Calculated properties

At the hybrid DFT (HSE06) level, ordered Al2Sn0.5Si0.5Te [I-4, No. 82] ((001)-plane biaxial strain: +1%) shows a lattice strain Δd/d0 of the (001) planes of -0.921 %. At the DFT (r2SCAN) level, CoNi2 [I4/mmm, No. 139] ((001)-plane biaxial strain: -1%) shows a lattice strain Δd/d0 of the (001) planes of 1.034 %. At the hybrid DFT (HSE06) level, beta-MnO2 [P42/mnm] (-0.75% biaxial strain in the (001) plane) shows a lattice strain Δd/d0 of the (001) planes of 0.469 %. At the DFT (r2SCAN) level, MgCdZn2O4 [I-4m2] (+1% biaxial strain in the (001) plane) shows a lattice strain Δd/d0 of the (001) planes of -0.951 %.